DFT results

Formula & Space group & Method & Volume of the unit cell (Z = 4) [Å³] \\
\hline
CaMgPt & Pnma & r2SCAN meta-GGA & 259.6 \\